{"compound": "amorphous Ge20Sb14Se66", "method": "r2SCAN+rVV10", "remark": "a learned potential made the glass", "density [g/cm³]": 4.49}
{"compound": "ZnCoP2O7", "space_group": "C2", "method": "r2SCAN+U", "Neel temperature [K]": 5.2, "mean field temperature [K]": 7.6, "Curie Weiss temperature [K]": -7.1, "magnon bandwidth [meV]": 1.3, "fastest magnon speed [km/s]": 0.92, "slowest magnon speed [km/s]": 0.22}
{"compound": "TiSe3", "space_group": "P2_1/m", "system": "free holes", "method": "HSE06+SOC", "Seebeck coefficient at 300 K (doping 1e+18 per cm³) [μV/K]": 489, "Seebeck coefficient at 300 K (doping 1e+19 per cm³) [μV/K]": 294, "Seebeck coefficient at 300 K (doping 1e+20 per cm³) [μV/K]": 113, "Seebeck coefficient at 300 K (doping 1e+21 per cm³) [μV/K]": 42}
{"compound": "SiAs4Se8", "space_group": "F-43m", "system": "Se vacancy, crystallographic site 16e at (0.62, 0.62, 0.62), synthesis conditions most favoring the defect", "method": "r2SCAN+rVV10 with HSE06 band edges", "remark": "further charges may be stable", "formation energy with Fermi level at valence band top (charge +2) [eV]": 0.51, "formation energy with Fermi level at valence band top (charge +1) [eV]": 1.05, "formation energy with Fermi level at valence band top (charge 0) [eV]": 1.00}
{"compound": "Al5N3O3", "space_group": "Pmm2", "method": "SevenNet-0 (machine-learned potential)", "lowest optical phonon at the zone centre (negative if imaginary) [cm⁻¹]": 106.1}
{"compound": "ZrWN", "space_group": "Imma", "method": "HSE", "volume [Å³/atom]": 13.4}
{"compound": "CsCoMo2O8", "space_group": "C2/m", "method": "r2SCAN+U", "electron mass (along b) [m_e]": 0.96, "electron mass (along a) [m_e]": 6.1}
{"compound": "a-Ag0.17Te0.6Se0.23", "method": "r2SCAN+rVV10", "remark": "a learned potential made the glass", "density [g/cm³]": 6.180, "Young's modulus [GPa]": 26.322, "mean coordination": 3.270, "mean bond length [Å]": 2.795, "formation energy [eV/atom]": 0.064}